Calculated properties

r²SCAN predicts that Pd2IrSe2 (Ibam) has a Pd 4d orbital occupancy per atom of 9.2, an occupied Pd 4d band center relative to the Fermi level of -2.89 eV, an Ir 5d orbital occupancy per atom of 7.9, an occupied Ir 5d band center relative to the Fermi level of -3.76 eV, a Se 4p orbital occupancy per atom of 4.2 and an occupied Se 4p band center relative to the Fermi level of -5.38 eV.
PET-OMAD-S (machine-learned potential) predicts that ZnSiSbAs (I212121) has a θD from elastic constants of 302.2 K.
HSE gives TiRu₂Al₃ (Pm) a formation enthalpy of -0.61 eV/atom.
When BaGa2GeS6 (trigonal, R3) is measured, the density is 3.902 g/cm³ (X-ray density). r²SCAN predicts that BGGS (P1) has a shear modulus of 18.4 GPa, a tensile modulus of 47.0 GPa, a ν of 0.28, a ρ_calc of 3.80 g/cm^3, a bulk modulus of 35.0 GPa and an A^U of 1.5.
MACE-MPA-0 (machine-learned potential) gives ZrNi3B (Pm-3m) a frequency of the lowest Γ-point optical mode (negative values denote imaginary frequencies) of -131.6 cm^-1.
MACE-MPA-0 (machine-learned potential) predicts that Y₂Pt₃PdAl₂ (P3m1) (uniaxial [0001] strain of -1.5%) has a volume per atom of 19.0 Å3/atom.
r²SCAN predicts that Co₁₀B₃Sb (Fm3̄m) has a volume per atom of 10.2 Å3/atom.
EAM (force field) predicts that Pd₃Al (P6₃/mmc) has a K0 of 146 GPa.
PBE0 predicts that a defect pair of a boron substitutional on magnesium and a gallium substitutional on magnesium (B_Mg–Ga_Mg) in periclase (magnesium oxide) has a binding energy (positive if bound) for B_Mg¹⁺ + Ga_Mg¹⁺ -> (B_Mg-Ga_Mg)²⁺ of 0.02 eV and a binding energy (positive if bound) for B_Mg¹⁺ + Ga_Mg¹⁻ -> (B_Mg-Ga_Mg)⁰ of 1.20 eV.
r²SCAN predicts that RhPt₈Ga₆ (R3̄) has a worst-axis ρ0λ of 15.5 ×10⁻¹⁶ Ω m².
r²SCAN with HSE06 band edges gives a native lithium interstitial (Liᵢ) in lithium scandate (I4₁/amd) (remark: further charges may be stable) an unpaired-electron count n_unp at a net charge of +1 of 0.00 and an unpaired-electron count n_unp at a net charge of 0 of 1.
In the lab, H2 (solid, P63/mmc) shows an optical gap of 10.9 eV (electronic excitation threshold at zero pressure). HSE06+D3 predicts that H (P63/mmc) (at 1 GPa) (remark: doubtful: two programs disagree under rVV10) has a calculated band gap of 9.13 eV.
r²SCAN gives Rb₂KPaO₄ (P2/m) a calculated direct band gap of 3.35 eV and a calculated Eg (with SOC) of 3.22 eV.
r²SCAN+rVV10 predicts that the P4̄m2 Si₃Ge (112) [diamond structure (110)]/F4̄3m CdSe (110) interface has a W_sep of 1.21 J m⁻², a shortest interfacial contact distance of 2.32 Å and an interface dipole (ID) of 0.749 eV.
r²SCAN predicts that calcium tellurate (Pbcn) has a ρ_calc of 4.65 g/cm^3, a decomposition energy ΔEd (compound minus competing phases) of -50 meV atom⁻¹ and a cohesive energy of the solid of 4.59 eV/atom.
r²SCAN+rVV10 shifted to the HSE06 gap predicts that NaLiTcBr₆ (P3̄1c) has a RI at 589 nm (polarization ⊥ c) of 2.30 and a refractive index nc at 589 nm of 2.31.